Computed values

At the LDA level, Sr$_{2}$ZrPbO$_{6}$ in R3 (remark: doubtful) shows a reciprocal of the direction-averaged inverse hole effective mass of 1.127 m₀.